1. scandium platinum silicide (ScPt₂Si₂) (#129): r²SCAN elastic stiffness constant C11 215 GPa, elastic stiffness constant C12 129 GPa, elastic stiffness constant C13 169 GPa, elastic stiffness constant C33 254 GPa, elastic stiffness constant C44 57.1 GPa, elastic stiffness constant C66 75.3 GPa
2. Hf1 N1 Ni1 O1 (#11): r²SCAN elastic stiffness constant C11 391 GPa, elastic stiffness constant C12 141 GPa, elastic stiffness constant C13 135 GPa, elastic stiffness constant C22 371 GPa, elastic stiffness constant C23 100 GPa, elastic stiffness constant C33 215 GPa